DFT results

Q: What does hybrid DFT (HSE06) give for beta-silver aluminate?
A: The formation energy is -1.98 eV per atom.

Task: estimate the PET-OMAD-S (machine-learned potential) result for RuNb4 [R-3m].
Answer: formation energy -0.15 eV per atom

Task: estimate the DFT (r2SCAN) result for BiSb3Se4Te2 [Cm] (remark: doubtful: it includes the strain energy of another functional's geometry).
Answer: formation energy -0.25 eV per atom

Task: estimate the hybrid DFT (HSE06) result for GaAuClBr3 [P1] (remark: doubtful: it includes the strain energy of another functional's geometry).
Answer: formation energy -0.79 eV per atom

Task: estimate the DFT (r2SCAN) result for Mo4Nb [C2/m].
Answer: formation energy -0.06 eV per atom

Q: What does WC give for MgSc3Ru2 [P4/mmm]?
A: The formation energy is -0.48 eV per atom.

Q: What does DFT (r2SCAN) give for NiFe8Nb3 [R3m]?
A: The formation energy is 0.02 eV per atom.

Q: What does RPA@r²SCAN give for TiNiCuIn [F-43m]?
A: The formation energy is -0.30 eV per atom.

Q: What does DFT (r2SCAN) give for Mg4Ta6Mo6In2C9 [C2/m]?
A: The formation energy is -0.38 eV per atom.

Task: estimate the r²SCAN+rVV10 result for KTl2IrCl8 [P2/m].
Answer: formation energy -1.11 eV per atom

Task: estimate the DFT (PBEsol) result for Pt2Ta2Sr [I4/mmm].
Answer: formation energy -0.31 eV per atom

Task: estimate the DFT (r2SCAN) result for Sr2Pt4BiSb3 [P-4m2].
Answer: formation energy -0.80 eV per atom